First-principles data

crystal; space group; theory; result
LaPdIn2; Cmcm, #63; MACE-MPA-0 (machine-learned potential); "conventional cell volume 387.5 Å³; number of atoms in the cell 16; volume per atom 24.22 Å³"
BaNi3Si2; P63/mmc, #194; GGA-PBEsol; unit cell volume (Z = 2) 196.8 Å³
Sr3PbO4; Amm2, #38; HSE; "unit cell volume 278.2 Å³; number of atoms in the cell 16; volume per atom 17.38 Å³"
Tl4Ga4S3Se5; P3m1, #156; PET-MAD-S 1.6+D3(BJ) (machine-learned potential); "volume of the conventional unit cell 421.5 Å³; number of formula units Z 1; volume per atom 26.34 Å³"
Ca4SbS2Cl; I4/mmm; OFR2; "cell volume 403.6 Å³; number of formula units Z 2"
RbHg2Br5; P21/m, #11; r2SCAN+rVV10; cell volume (16 atoms) 520.8 Å³
MnHfBr6; P-31c, #163; r2SCAN+rVV10; "conventional cell volume (16 atoms) 472.8 Å³; volume per atom 29.55 Å³"
NbW2MoB4; Amm2; HSE; "unit cell volume 167.3 Å³; number of formula units Z 2"
CdI2-type TiTe2; -; optB86b-vdW; unit cell volume (Z = 1) 79.44 Å³
K2SrCdSb2; Pmc21, #26; GGA-PBEsol; "volume of the conventional unit cell 392.4 Å³; number of atoms in the cell 12; volume per atom 32.70 Å³"
CsKCa2Sb2; P4mm, #99; vdW-DF2; "cell volume V 261.8 Å³; number of atoms in the cell 6"
MnFeAl3Si; Amm2, #38; r²SCAN; "conventional cell volume 145.9 Å³; number of atoms in the cell 12; volume per atom 12.16 Å³"
Ni2InSb; Pmn21, #31; PET-OMat-S (machine-learned potential); conventional cell volume (8 atoms) 135.7 Å³
Li7TmPt2; P6/mmm, #191; r²SCAN; volume of the conventional unit cell (10 atoms) 172.0 Å³
GaAlPSb; Pmm2, #25; LDA; unit cell volume (4 atoms) 96.05 Å³
BaCu2S2; I4/mmm, #139; GGA-PBEsol; unit cell volume (10 atoms) 182.9 Å³
Zr3Si3N8; R3, #146; GGA-PBE; "conventional cell volume (hexagonal axes) 505.2 Å³; number of formula units Z 3"
C6H10BrNPbS2; P-1, #2; r2SCAN+D3(BJ); cell volume V (Z = 2) 497.4 Å³
Co3NiGe4; Pm; r²SCAN; "unit cell volume 103.6 Å³; number of formula units Z 1"
BaNi3Zn2; P6/mmm, #191; GGA-PBEsol; unit cell volume (6 atoms) 94.37 Å³
NaCl-type CaSe; -; PBE+SOC; "unit cell volume (Z = 4) 212.5 Å³; volume per atom 26.56 Å³"
NbCuNi6; Cmmm, #65; r2SCAN+SOC; "cell volume 182.3 Å³; number of formula units Z 2; volume per atom 11.40 Å³"
Na2ScTiSe4; P2/m; optPBE-vdW; "unit-cell volume 180.4 Å³; number of formula units Z 1"
Ca5MgLa4; P2/m, #10; r²SCAN; "unit cell volume 386.2 Å³; number of atoms in the cell 10"
L10 NiPd; -; OFR2; volume of the unit cell (Z = 1) 25.33 Å³
LaCCl; C2/m, #12; r2SCAN+rVV10; unit cell volume (Z = 4) 276.7 Å³
Pb2MgZnS4; Pmmm, #47; GGA-PBEsol; unit cell volume (8 atoms) 173.7 Å³
Pb2SeTe; R-3m, #166; LDA; volume of the unit cell (hexagonal axes, 12 atoms) 364.2 Å³
Ir12Co2Ni; I4/m, #87; GGA-PBEsol; "unit cell volume 402.2 Å³; number of formula units Z 2; volume per atom 13.41 Å³"
As4N6O; Pnnm, #58; r2SCAN+D4; "cell volume 347.3 Å³; number of formula units Z 2"
Fe3Co2Cu7; P-4m2, #115; MACE-MPA-0 (machine-learned potential); "unit-cell volume 143.3 Å³; number of formula units Z 1"
SnB2TiO6; R-3, #148; MACE-MPA-0 (machine-learned potential); "unit-cell volume (hexagonal axes) 343.2 Å³; number of formula units Z 3"